According to DFT (r2SCAN), TiCu2Au in Fm-3m, #225 has a convex hull distance ΔE_hull of 48 meV/atom, an atomisation energy per atom of 4.17 eV/atom, a total DOS at the Fermi energy of 0.51 per eV per atom, a γ_bare of 4.80 mJ/(mol K²), a crystal density of 11.12 g/cm3 and an E_form (SOC) of -0.215 eV/atom.
According to PBEsol+DMFT, BaVS3 in Pm-3m, #221 (at 4 GPa) has an electronic specific heat coefficient of 7.875 mJ/(mol K²).
At the DFT (r2SCAN) level, Na2SrMg(PO4)2 in C2/c shows a heat capacity Cv at 50 K of 42 J/(mol K), a heat capacity Cv at 100 K of 116 J/(mol K), a heat capacity Cv at 200 K of 200 J/(mol K), a heat capacity Cv at 298 K of 246 J/(mol K), a heat capacity Cv at 600 K of 309 J/(mol K) and a heat capacity Cv at 1000 K of 333 J/(mol K).
At the a learned potential, harmonic, on a structure that the potential relaxed and DFT didn't level, c-BN shows an upper-to-lower edge frequency ratio of the lowest phonon band gap (machine-learning potential, 1 if no gap) of 1, an EZP (ML potential) of 162.5 meV/atom and a S_vib (298 K, MLIP) of 6.2 J/(mol K). When BN (phase not stated) is measured, the standard entropy is 14.8 J/(mol K) (298 K).
At the PBEsol+DMFT level, the (100) face of TaIrNiZn in I-4m2, #119 (3.9 Å film) shows an electronic specific heat coefficient of 4.304 mJ/(mol K²).
At the DFT (r2SCAN) level, CoNiGa2 in Cmcm shows a convex hull distance ΔE_hull of 35 meV/atom, an atomisation energy per atom of 4.04 eV/atom, a total DOS at the Fermi energy of 0.24 per eV per atom, a γ_bare of 2.24 mJ/(mol K²) and a crystal density of 8.96 g/cm3.
According to first-order quasi-harmonic phonons in HSE06 (with r2SCAN's k-mesh correction), A15 Mo3Os in Pm-3n has a mean linear thermal expansivity αV/3 at 300 K from HSE06 of 6.8 ×10⁻⁶ K⁻¹, an average linear CTE (300–1000 K, HSE06) of 7.2 ×10⁻⁶ K⁻¹, a mode-averaged Gruneisen parameter ⟨γ⟩ from HSE06 at T = 300 K of 2.47, a HSE06-calculated thermal pressure slope αV·KT at 300 K of 6.55 MPa/K, a KR (300 K, HSE06) of 314.4 GPa and a heat capacity at constant pressure at 300 K by HSE06 of 98.0 J/(mol K).
According to DFT (r2SCAN), Ba3Sr3AgZn2 in P-62m, #189 has a convex hull distance ΔE_hull of 73 meV/atom, an atomisation energy per atom of 2.01 eV/atom, a total DOS at the Fermi energy of 0.80 per eV per atom, a γ_bare of 17.01 mJ/(mol K²) and a crystal density of 4.14 g/cm3.
According to PBEsol+DMFT, Zr2MoAu in Fm-3m has an electronic specific heat coefficient of 8.052 mJ/(mol K²).
At the DFT (r2SCAN) level, Cu2InSe3 in Cc shows a convex hull distance ΔE_hull of 0.0 meV/atom, an atomisation energy per atom of 3.41 eV/atom, a total DOS at the Fermi energy of 0.47 per eV per atom, a γ_bare of 6.72 mJ/(mol K²) and a crystal density of 5.77 g/cm3.
According to DFT (r2SCAN), Sc2WCo5B2 in P4/mbm, #127 has a convex hull distance ΔE_hull of 27 meV/atom, an atomisation energy per atom of 5.55 eV/atom, a total DOS at the Fermi energy of 0.34 per eV per atom, a γ_bare of 7.9 mJ/(mol K²), a crystal density of 8.51 g/cm3 and an E_form (SOC) of -0.347 eV/atom.
At the DFT (r2SCAN) level, Ti2MnPt in Fm-3m shows a convex hull distance ΔE_hull of 88 meV/atom, an atomisation energy per atom of 5.11 eV/atom, a total DOS at the Fermi energy of 0.99 per eV per atom, a γ_bare of 9.32 mJ/(mol K²), a crystal density of 9.52 g/cm3 and an E_form (SOC) of -0.544 eV/atom.
At the DFT (LDA) level, NaCl-type CaSe shows an isotropically averaged linear thermal expansion coefficient (TEC) at 300 K of 13.61 ×10⁻⁶ K⁻¹, a heat-capacity-weighted average of the mode Grüneisen parameters at 300 K of 1.450, a Cp at 300 K of 48.20 J/(mol K) and a S_298.15 of 67.74 J/(mol K). Experiment gives CaSe (Fm-3m) a heat capacity of 11.5 cal/(mol K) (298.15 K) and a standard entropy of 67 J/(mol K) (single crystal, 298 K).
At the r2SCAN+U level, Ca4Mn3SbO12 in P-1, #2 shows a convex hull distance ΔE_hull of 18 meV/atom, a total DOS at the Fermi energy of 0.09 per eV per atom, a γ_bare of 4.2 mJ/(mol K²), a crystal density of 4.83 g/cm3 and an E_form (SOC) of -2.532 eV/atom.
According to DFT (r2SCAN), Mg8Rh2Ga in C2/m, #12 has a convex hull distance ΔE_hull of 49 meV/atom, an atomisation energy per atom of 2.78 eV/atom, a total DOS at the Fermi energy of 0.29 per eV per atom, a γ_bare of 7.6 mJ/(mol K²) and a crystal density of 3.87 g/cm3.
At the r2SCAN+U level, TmCrTeO6 in P-31c, #163 shows a vibrational entropy S_vib at T = 50 K of 9.0 J/(mol K), a vibrational entropy S_vib at T = 100 K of 35.1 J/(mol K), a vibrational entropy S_vib at T = 200 K of 96.3 J/(mol K), a vibrational entropy S_vib at T = 298 K of 153.9 J/(mol K), a vibrational entropy S_vib at T = 600 K of 284.4 J/(mol K) and a vibrational entropy S_vib at T = 1000 K of 392.4 J/(mol K).